r²SCAN+rVV10 run on MnCoPt2 (P4/mmm) finished: unit cell volume (Z = 1) = 55.60 Å³
optB88-vdW run on tetragonal Zr₂Ag (I4/mmm, No. 139) finished: unit cell volume (Z = 2) = 127.6 Å³
PBEsol run on orthorhombic Ti₂WVO₈ (Cmmm, No. 65) (remark: not the ground state) finished: unit cell volume = 251.8 Å³, number of atoms in the cell = 24
MACE-MPA-0 (machine-learned potential) run on tetragonal Sr₂TaNbN₂O₄ (P4cc, No. 103) finished: unit cell volume (20 atoms) = 272.3 Å³